Computed values

| Compound | Space group | Theory | Result |
|---|---|---|---|
| CaZn₂ | Fd3̄m | AM05 | cell volume V 443.0 Å³; number of formula units Z 8 |
| MgCdHfO₄ | Imma | MACE-MPA-0 (machine-learned potential) | volume of the unit cell 368.6 Å³; number of formula units Z 4; volume per atom 13.16 Å³ |
| USc2P | P21/c | r2SCAN | unit cell volume 350.1 Å³; number of formula units Z 4 |
| Li5BiO | P4/nmm | r2SCAN | unit cell volume 233.4 Å³; number of formula units Z 2; volume per atom 16.67 Å³ |